First-principles data

CuZnSb2 (Amm2) by r²SCAN => reflectance (450 nm) 51 %, reflectance (550 nm) 62 %, reflectance (633 nm) 66 %, reflectance (650 nm) 65 %
Ti2RuRh9 (P4/mmm) by r²SCAN => field gradient Vzz (Ti) -0.09 ×10²¹ V/m², field gradient's asymmetry (Ti) 0.00, quadrupole coupling size (Ti) 0.512 MHz, highest NQR line (Ti) 0.110 MHz, field gradient Vzz (Ru) -0.29 ×10²¹ V/m², field gradient's asymmetry (Ru) 0.00
ZnSnP14 (Pnma), Si on P's site, site 8d at 0.02 0.58 0.85 by r2SCAN with HSE06 band edges => zero phonon line (electron capture at charge 0) 1.29 eV, relaxation energy (electron capture at charge 0) 0.47 eV, mean phonon energy (electron capture at charge 0) 25 meV, lower bound on the Huang Rhys factor (electron capture at charge 0) 18.8, classical barrier to nonradiative capture (electron capture at charge 0) 0.35 eV, emission peak if radiative (electron capture at charge 0) 0.82 eV
Ca2Ru2Zn (Immm) by r²SCAN => wavelength (dip in reflectance) 670 nm, reflectance (dip in reflectance) 49 %
Al2BiSb (I-42d), temperature: 300 K by r2SCAN+rVV10 => median free path (heat carriers) 320 nm, median speed (heat carriers) 2.0 km/s, median lifetime (heat carriers) 150 ps
Cd3AsIBr2 (Pm) by r2SCAN+rVV10 shifted to the HSE06 gap => refractive index at long wavelengths 2.30, electronic permittivity 5.29, refractive index at 589 nm 2.55, birefringence at long wavelengths 0.024, birefringence at 589 nm 0.068, onset of direct absorption at 1 per μm 1.83 eV
AlNb4 (I4/m) by GGA-PBEsol => lowest optical phonon at the zone centre (negative if imaginary) 116.6 cm⁻¹
SrBiCoRuO6 (Pc) by r2SCAN+U => formation energy -1.7 eV/atom
Ra2Cd(PO4)(P2O7) (Imm2) by r²SCAN => effective density of valence states at 300 K 4.1e+20 per cm³, distance to the next valence band of its spin 0.00 eV, distance to the valence top of the other spin 0.07 eV
MgNiGe (I4/mmm) by r²SCAN => mean Bader charge (Mg) 1.60 e, mean Bader charge (Ni) -0.54 e, mean Bader charge (Ge) -1.06 e
KLiBe2Cl6 (R-3) by r2SCAN+rVV10 => electron mass (in the ab plane) 0.50 m_e, electron mass (along c) 0.45 m_e
Ba24Sr11CrO36 (Pm) by r2SCAN0 (remark: the magnetic order is undecided) => magnetic moment 0.1 μB/atom
Ti2NiPt (Pmmn) by r²SCAN => bulk modulus 177 GPa
C4H5ON2Br (P-1) by r2SCAN+rVV10 => quadrupole coupling size (Br) 590 MHz, highest NQR line (Br) 295 MHz
Ag2ZnSiTe4 (I-4) by r2SCAN+rVV10 and r2SCAN => largest longitudinal e 0.11 C/m², largest longitudinal d 2.4 pC/N, largest shear d 6.6 pC/N, size of hydrostatic d 0.0 pC/N, largest longitudinal g 23.8 mV m/N, largest thickness coupling k2 0.1 %
CsBiSe2 (R-3m) by HSE => calculated least direct gap 2.07 eV, calculated band gap with spin-orbit coupling 1.13 eV, calculated least direct gap with spin-orbit coupling 1.46 eV